Simulation summary

crystal, symmetry, case, theory, remark, result
zirconium ditelluride, P6_3mc, "two-dimensional crystal, layer count 3", HSE12s, -, theoretical band gap 0.00 eV
Sc5Gd3O12, Ia-3d, -, r2SCAN, -, bulk modulus 145 GPa
CsMgAsCl6, P312, -, r2SCAN+rVV10, -, nearest-neighbour bond length d(As–Cl) 2.50 Å; nearest-neighbour bond length d(Mg–Cl) 2.50 Å; nearest-neighbour bond length d(Cs–Cl) 3.42 Å
RuCuO4, Pnc2, -, HSE06, -, theoretical band gap 1.10 eV
D0c AlPt3, -, -, WC, -, atomic volume 14.7 A^3/atom
ordered In0.5Al0.25Ga0.25P0.5Sb0.5, Cm, ε_biax = -0.8% in the (010) plane, HSE06, -, atomic volume 26.8 A^3/atom
Pt3CoLa2Si4, P-4m2, -, r2SCAN, -, (ρλ)_max (worst transport axis) 45.8 ×10⁻¹⁶ Ω m²
NaCu4O9P2Cl, P2_1/c, -, r2SCAN+U, -, nearest-neighbour bond length d(P–O) 1.52 Å; nearest-neighbour bond length d(Cu–O) 1.84 Å; nearest-neighbour bond length d(Na–O) 2.25 Å; nearest-neighbour bond length d(Cu–Cl) 2.45 Å
SrNaSb, P-62m, (11-21) face, r2SCAN, may be polar, specific surface energy 0.60 J/m^2
ordered NaAlTe1.5S0.5, C2, -, r2SCAN+rVV10, -, average net Bader charge per Na atom 0.85 e; average net Bader charge per Al atom 2.12 e; average net Bader charge per Te atom -1.44 e; average net Bader charge per S atom -1.62 e
Al5La, P6/mmm, -, r2SCAN, -, (ρλ)_max (worst transport axis) 12.1 ×10⁻¹⁶ Ω m²
SnZn2Rh4Hf, P4/mmm, -, r2SCAN, -, nearest-neighbour bond length d(Rh–Sn) 2.68 Å; nearest-neighbour bond length d(Rh–Zn) 2.68 Å; nearest-neighbour bond length d(Hf–Rh) 2.71 Å
IrSr4Ge, C2/c, -, r2SCAN, -, enthalpy of formation -0.37 eV/atom
ordered SrGe0.5Si0.5, Amm2, -, r2SCAN+rVV10, -, bulk modulus 46 GPa
Sc2TaRu3, Cmmm, -, r2SCAN, -, L* 77; CIE a* 1; CIELAB b* 2; C* (CIELAB color) 2
Zn4PtNi15, P4/mmm, -, r2SCAN, -, nearest-neighbour bond length d(Ni–Zn) 2.48 Å; Ni–Ni nearest-neighbor distance 2.49 Å; nearest-neighbour bond length d(Ni–Pt) 2.52 Å